Simulation summary

Task: estimate the r2SCAN+rVV10 result for R-3m PtTe(0001) on P43212 ZnP2(001) (remark: this method failed a lab check: work of separation).
Answer: work of separation 0.517 J/m²

Q: What does r2SCAN+rVV10 give for Immm Sr2PdO3(101) on P63/mmc WSe2(0001)?
A: The work of separation is 0.475 J/m², the shortest distance across is 3.07 Å and the interface dipole is -1.69 eV.

Q: What does r2SCAN+rVV10 give for RuAl(110) on K-ended KMgF3(001) (cubic perovskite structure) (remark: the interface didn't stay intact; this method failed a lab check: a work of adhesion's change between two substrates)?
A: The work of separation is 0.34 J/m², the work of adhesion (at most twice the metal's surface energy) is 0.34 J/m² and the contact angle is 151 degrees.

Task: estimate the r2SCAN+rVV10 result for P21 HfZrO4(001) [ferroelectric hafnia (100)] on I4/mmm Ba2ZrS4(001).
Answer: work of separation 1.01 J/m², shortest distance across 2.65 Å and interface dipole 1.70 eV

Q: What does r2SCAN+rVV10 give for I41/amd TaBO4(100) covered by P63/mmc GaS(0001)?
A: The work of separation is 0.30 J/m², the shortest distance across is 3.08 Å and the interface dipole is 0.01 eV.

Task: estimate the r2SCAN+rVV10 result for Ti2PTe2 in bilayer form (remark: this method failed a lab check: work of separation).
Answer: work of separation 0.361 J/m²

Q: What does r2SCAN+rVV10 give for P-6m2 MoP(10-10) covered by Im-3m Mo(100)?
A: The work of separation is 5.33 J/m², the shortest distance across is 2.42 Å and the contact potential is -1.55 eV.

Q: What does r2SCAN+rVV10 give for Co(0001) bonded to ZnF2(100) (remark: the interface didn't stay intact; this method failed a lab check: a work of adhesion's change between two substrates)?
A: The work of separation is 0.78 J/m², the work of adhesion (at most twice the metal's surface energy) is 0.78 J/m² and the contact angle is 134 degrees.